{"formula": "Ni3PtGe4", "sg": "P21/m", "xc": "r2SCAN meta-GGA", "conventional cell volume [Å³]": 225.6, "number of atoms in the cell": 16}
{"formula": "ferrite (Fe)", "xc": "GGA-PBE", "conventional cell volume [Å³]": 22.72, "number of atoms in the cell": 2}
{"formula": "Hf4N", "sg": "Cmmm", "xc": "r2SCAN meta-GGA", "conventional cell volume (10 atoms) [Å³]": 185.4, "volume per atom [Å³]": 18.54}
{"formula": "Al₁₅GaCu₄La₅", "sg": "I4", "xc": "r2SCAN meta-GGA", "conventional cell volume [Å³]": 989.0, "number of atoms in the cell": 50, "volume per atom [Å³]": 19.78}
{"formula": "TbCoO3", "sg": "Pnma", "xc": "r2SCAN+U", "conventional cell volume [Å³]": 206.0, "number of atoms in the cell": 20}
{"formula": "TlBaO2Br", "sg": "Cmcm", "xc": "HSE06 hybrid DFT", "conventional cell volume (Z = 4) [Å³]": 427.0}
{"formula": "delafossite AgAlO2", "sg": "R-3m", "xc": "r2SCAN+D4", "conventional cell volume (hexagonal axes, Z = 3) [Å³]": 130.8}
{"formula": "PaTcGe", "sg": "Pnma", "xc": "GGA-PBEsol", "conventional cell volume (12 atoms) [Å³]": 219.7, "volume per atom [Å³]": 18.31}
{"formula": "Ti₂N", "sg": "Fd-3m", "xc": "r2SCAN meta-GGA", "conventional cell volume (Z = 16) [Å³]": 592.8}
{"formula": "RuSc₂Si₂", "sg": "C2/m", "xc": "r2SCAN+rVV10", "conventional cell volume (20 atoms) [Å³]": 340.6}
{"formula": "NiPtGe₂", "sg": "Pmc2₁", "xc": "GGA-PBEsol", "conventional cell volume [Å³]": 116.8, "number of formula units Z": 2}
{"formula": "Ni₂IrTa₃", "sg": "P4/mmm", "xc": "GGA-PBEsol", "conventional cell volume (Z = 1) [Å³]": 86.98}
{"formula": "BaC₆Te", "sg": "R3c", "xc": "r2SCAN meta-GGA", "conventional cell volume (hexagonal axes, 48 atoms) [Å³]": 961.4}
{"formula": "In₆ZnSr", "sg": "P4/mmm", "xc": "r2SCAN meta-GGA", "conventional cell volume (8 atoms) [Å³]": 216.7}
{"formula": "YSr₂SbO₆", "sg": "C2/m", "xc": "GGA-PBEsol", "conventional cell volume [Å³]": 279.8, "number of atoms in the cell": 20, "volume per atom [Å³]": 13.99}
{"formula": "Nb4Ru4CN3", "sg": "Pmm2", "xc": "r2SCAN+rVV10", "conventional cell volume [Å³]": 143.5, "number of atoms in the cell": 12}